DFT results

Co1 Ni1 Pt1 Ti1 in Pmmm | r2SCAN | net magnetic moment: 0.22 μB/atom